At the r²SCAN+rVV10 with HSE06 band edges level, hexagonal MoTe2(0001) covered by rhombohedral YI3(0001) shows a band offset VBM(YI3) − VBM(MoTe2) of -1.56 eV and a band offset CBM(YI3) − CBM(MoTe2) of 0.611 eV.
According to r²SCAN+rVV10 with HSE06 band edges, hexagonal MoTe2(0001) covered by orthorhombic As2SO6(001) has a band offset VBM(As2SO6) − VBM(MoTe2) of -2.77 eV and a band offset CBM(As2SO6) − CBM(MoTe2) of 1.74 eV.
At the r²SCAN+rVV10 with HSE06 band edges level, Fd-3m Ge(100) on Pm-3m SrTiO3(100) shows a band offset VBM(Ge) − VBM(SrTiO3) of 3.39 eV and a band offset CBM(Ge) − CBM(SrTiO3) of 0.722 eV.
At the r²SCAN+rVV10 with HSE06 band edges level, Cmc21 K2Se3(100) on I-42d CuGaS2(110) shows a band offset VBM(K2Se3) − VBM(CuGaS2) of -0.602 eV and a band offset CBM(K2Se3) − CBM(CuGaS2) of -1.30 eV.
At the r²SCAN+rVV10 with HSE06 band edges level, monoclinic HfSe3(001) covered by HfO2(010) (Pbca) shows a band offset VBM(HfO2) − VBM(HfSe3) of -2.35 eV and a band offset CBM(HfO2) − CBM(HfSe3) of 2.83 eV.
According to r²SCAN+rVV10 with HSE06 band edges, cubic PbSe(100) covered by PbFCl-type BaHBr(001) has a band offset VBM(BaHBr) − VBM(PbSe) of -1.76 eV and a band offset CBM(BaHBr) − CBM(PbSe) of 2.01 eV.
At the r²SCAN+rVV10 with HSE06 band edges level, cubic Ge(110) covered by tetragonal Nd2O2Te(103), lattice match 2 (remark: 4f levels left out) shows a band offset VBM(Nd2O2Te) − VBM(Ge) of -0.817 eV and a band offset CBM(Nd2O2Te) − CBM(Ge) of 0.685 eV.
According to r²SCAN+rVV10 with HSE06 band edges, tetragonal CdSnP2(110) covered by tetragonal AlInAs2(100) [zincblende (110)] (remark: not checked against measurements) has a band offset VBM(AlInAs2) − VBM(CdSnP2) of 0.20 eV and a band offset CBM(AlInAs2) − CBM(CdSnP2) of 0.40 eV.
According to r²SCAN+rVV10 with HSE06 band edges, cubic GeTe(110) covered by spinel Mg2GeO4(110) has a band offset VBM(Mg2GeO4) − VBM(GeTe) of -3.72 eV and a band offset CBM(Mg2GeO4) − CBM(GeTe) of 1.25 eV.
According to r²SCAN+rVV10 with HSE06 band edges, trirutile MgSb2O6(100) covered by tetragonal TeO2(101) has a band offset VBM(TeO2) − VBM(MgSb2O6) of 1.78 eV and a band offset CBM(TeO2) − CBM(MgSb2O6) of 2.63 eV.
According to r²SCAN+rVV10 with HSE06 band edges, cubic SiGe(110) covered by cubic KZnF3(100), lattice match 2 has a band offset VBM(KZnF3) − VBM(SiGe) of -3.54 eV and a band offset CBM(KZnF3) − CBM(SiGe) of 1.83 eV.
According to r²SCAN+rVV10 with HSE06 band edges, R-3m RbTbS2(10-14) on P21/c As2Se3(010) (remark: 4f levels left out) has a band offset VBM(RbTbS2) − VBM(As2Se3) of 0.10 eV and a band offset CBM(RbTbS2) − CBM(As2Se3) of 1.26 eV.
According to r²SCAN+rVV10 with HSE06 band edges, cubic Si(100) covered by cubic ScPtSb(100), lattice match 4 has a band offset VBM(ScPtSb) − VBM(Si) of 0.707 eV and a band offset CBM(ScPtSb) − CBM(Si) of 0.368 eV.
According to r²SCAN+rVV10 with HSE06 band edges, monoclinic Y2SiO5(11-1) covered by trigonal SrMg2Sb2(0001) has a band offset VBM(SrMg2Sb2) − VBM(Y2SiO5) of 4.49 eV and a band offset CBM(SrMg2Sb2) − CBM(Y2SiO5) of -0.78 eV.
At the r²SCAN+rVV10 with HSE06 band edges level, PbFCl-type BaHBr(001) covered by orthorhombic Na2PtO2(010) shows a band offset VBM(Na2PtO2) − VBM(BaHBr) of 0.89 eV and a band offset CBM(Na2PtO2) − CBM(BaHBr) of 0.00 eV.
At the r²SCAN+rVV10 with HSE06 band edges level, tetragonal Pb2ZrTiO6(110) [perovskite (100)] covered by orthorhombic Sb2Se3(100) shows a band offset VBM(Sb2Se3) − VBM(Pb2ZrTiO6) of 0.24 eV.
At the HSE level, tetragonal CdSiAs2(101) covered by tetragonal CdSnP2(101) (remark: not checked against measurements) shows a band offset VBM(CdSnP2) − VBM(CdSiAs2) of -0.17 eV and a band offset CBM(CdSnP2) − CBM(CdSiAs2) of -0.43 eV.
According to r²SCAN+rVV10 with HSE06 band edges, tetragonal ZnSiAs2(110) covered by cubic AlP(110), lattice match 2 (remark: this method missed its lab check) has a band offset VBM(AlP) − VBM(ZnSiAs2) of -0.98 eV and a band offset CBM(AlP) − CBM(ZnSiAs2) of -0.41 eV.
According to r²SCAN+rVV10 with HSE06 band edges, R-3m Sr2NI(10-14) on Pm-3m BaSnO3(110) has a band offset VBM(Sr2NI) − VBM(BaSnO3) of 2.41 eV and a band offset CBM(Sr2NI) − CBM(BaSnO3) of 2.63 eV.
According to r²SCAN+rVV10 with HSE06 band edges, hexagonal ZnO(10-10) covered by perovskite YCrO3(110) has a band offset VBM(YCrO3) − VBM(ZnO) of 0.129 eV and a band offset CBM(YCrO3) − CBM(ZnO) of 2.04 eV.
At the r²SCAN+rVV10 with HSE06 band edges level, F-43m SiC(110) on P-4m2 Si3Ge(112) [diamond structure (110)] shows a band offset VBM(SiC) − VBM(Si3Ge) of -1.74 eV and a band offset CBM(SiC) − CBM(Si3Ge) of -0.34 eV.
At the r²SCAN+rVV10 with HSE06 band edges level, I41/amd Mg2NF(001) on Pm-3m BaSnO3(100) shows a band offset VBM(Mg2NF) − VBM(BaSnO3) of 1.09 eV and a band offset CBM(Mg2NF) − CBM(BaSnO3) of 2.18 eV.
At the r²SCAN+rVV10 with HSE06 band edges level, cubic Lu2O3(100) covered by rhombohedral NaHF2(01-12) shows a band offset VBM(NaHF2) − VBM(Lu2O3) of -4.11 eV and a band offset CBM(NaHF2) − CBM(Lu2O3) of -0.41 eV.
According to r²SCAN+rVV10 with HSE06 band edges, cubic ZnSe(110) covered by cubic InP(110) has a band offset VBM(InP) − VBM(ZnSe) of 0.58 eV.
According to r²SCAN+rVV10 with HSE06 band edges, Cmce P(010) on Fm-3m K2PtCl6(111) has a band offset VBM(P) − VBM(K2PtCl6) of 2.43 eV and a band offset CBM(P) − CBM(K2PtCl6) of -0.103 eV.
At the r²SCAN+rVV10 with HSE06 band edges level, cubic AlAs(110) covered by tetragonal ZnF2(100) shows a band offset VBM(ZnF2) − VBM(AlAs) of -5.14 eV and a band offset CBM(ZnF2) − CBM(AlAs) of -0.97 eV.
According to HSE, cubic CuBr(110) covered by tetragonal AgInS2(110) (remark: not checked against measurements) has a band offset VBM(AgInS2) − VBM(CuBr) of -0.75 eV and a band offset CBM(AgInS2) − CBM(CuBr) of -1.47 eV.
At the r²SCAN+rVV10 with HSE06 band edges level, P-4m2 AlInAs2(100) [zincblende (110)] on F-43m InP(110) shows a band offset VBM(AlInAs2) − VBM(InP) of 0.256 eV and a band offset CBM(AlInAs2) − CBM(InP) of 0.272 eV.
According to r²SCAN+rVV10 with HSE06 band edges, tetragonal AlInP2(100) [zincblende (110)] covered by tetragonal CuInSe2(110) (remark: not checked against measurements) has a band offset VBM(CuInSe2) − VBM(AlInP2) of 0.32 eV and a band offset CBM(CuInSe2) − CBM(AlInP2) of -1.13 eV.
At the r²SCAN+rVV10 with HSE06 band edges level, tetragonal InGaSb2(100) [zincblende (110)] covered by cubic GaAs(110) shows a band offset VBM(GaAs) − VBM(InGaSb2) of -0.231 eV and a band offset CBM(GaAs) − CBM(InGaSb2) of 0.963 eV.
According to r²SCAN+rVV10 with HSE06 band edges, F-43m HoNiSb(100) on Fd-3m Ge(100) (remark: 4f levels left out) has a band offset VBM(HoNiSb) − VBM(Ge) of -0.176 eV and a band offset CBM(HoNiSb) − CBM(Ge) of -0.433 eV.
At the r²SCAN+rVV10 with HSE06 band edges level, Ruddlesden-Popper Ba2ZrS4(001) covered by cubic Si(100) shows a band offset VBM(Si) − VBM(Ba2ZrS4) of 1.44 eV and a band offset CBM(Si) − CBM(Ba2ZrS4) of 1.19 eV.